{"compound": "aluminum nitride (0001)/Rh2Ge interface", "method": "r2SCAN with HSE06 band edges", "remark": "this method failed its lab check", "electron barrier [eV]": 2.54, "hole barrier [eV]": 3.07}
{"compound": "Ag3Al4CuLa2", "space_group": "C222, #21", "system": "Sr-on-La substitution (SrLa), 1 of 6 replaced", "method": "PBEsol", "density of states within about 0.4 eV of the Fermi level [states/eV per atom]": 0.596}
{"compound": "TaH6C2O2Br3", "space_group": "P-1, #2", "method": "r2SCAN+rVV10", "field gradient Vzz (Ta) [×10²¹ V/m²]": -25.0, "field gradient's asymmetry (Ta)": 0.57, "quadrupole coupling size (Ta) [MHz]": 1917, "highest NQR line (Ta) [MHz]": 397}
{"compound": "Ca4CuGa", "space_group": "I422", "system": "neutral O interstitial, 24-atom cell", "method": "AM05", "density of states within about 0.4 eV of the Fermi level [states/eV per atom]": 0.799}
{"compound": "DyKS2", "space_group": "R-3m, #166", "system": "Mg-on-Dy substitution (MgDy), in the growth limit that most favours this defect", "method": "r2SCAN+rVV10 with HSE06 band edges", "formation energy with Fermi level at valence band top (charge +1) [eV]": 0.97, "formation energy with Fermi level at valence band top (charge 0) [eV]": 1.20, "formation energy with Fermi level at valence band top (charge -1) [eV]": 1.79}
{"compound": "GePt3", "space_group": "I4/mcm, #140", "method": "r2SCAN", "field gradient Vzz (Ge) [×10²¹ V/m²]": -6.89, "field gradient's asymmetry (Ge)": 0.00, "quadrupole coupling size (Ge) [MHz]": 32.6, "highest NQR line (Ge) [MHz]": 5.44}
{"compound": "Ba3In2Sn4", "space_group": "C2/m, #12", "method": "r2SCAN", "states at the Fermi level [per eV per atom]": 0.13}
{"compound": "Au3GaZr2", "space_group": "Fmmm, #69", "method": "r2SCAN", "electrons per atom (filled shells, Ga 4p)": 2.6, "band centre from the Fermi level (filled shells, Ga 4p) [eV]": -3.38}
{"compound": "Hg2SeTe2Zn", "space_group": "P3m1, #156", "method": "PET-OMat-S (machine-learned potential)", "volume [Å³ per atom]": 32}
{"compound": "MgNb3S6", "space_group": "P6322, #182", "method": "r2SCAN", "elastic constant (C11) [GPa]": 191, "elastic constant (C12) [GPa]": 50.1, "elastic constant (C13) [GPa]": 31.6, "elastic constant (C33) [GPa]": 103, "elastic constant (C44) [GPa]": 34.7}
{"compound": "C8H6Br2CdN4", "space_group": "Cmcm, #63", "system": "(110) slab, terminated by H over CN (out of CNBr2) and 2 N, from the bulk band edges", "method": "HSE06", "surface ionization energy [eV]": 7.0}
{"compound": "Cl6NiPdRb2", "space_group": "Fm-3m, #225", "method": "r2SCAN+U", "electrons per atom (filled shells, Cl 3p)": 5.6, "band centre from the valence band top (filled shells, Cl 3p) [eV]": -2.11}